Within r2SCAN meta-GGA, Na2Mg2Al(PO4)3 [Iba2] is found to have a formation energy of -2.71 eV atom⁻¹.

LaHgO₆I [P312, No. 149] was studied in r²SCAN+D3(BJ), where its formation energy equals -1.40 eV atom⁻¹.